r2SCAN+rVV10 with HSE06 band edges gives an InPS4(100)/BaSnO3(100) junction a VBO (InPS4 − BaSnO3) of -0.692 eV and a CBO (InPS4 − BaSnO3) of 0.190 eV.
r2SCAN+rVV10 with HSE06 band edges gives a CdAs2(100)/trigonal La2O3(01-11) junction a VBO (CdAs2 − La2O3) of 2.69 eV and a CBO (CdAs2 − La2O3) of -1.67 eV.